Calculations on Al2NiLi (space group Fm-3m, cubic) with hybrid DFT (HSE06) yield a unit cell volume of 199.2 Å³ and a number of atoms in the cell of 16.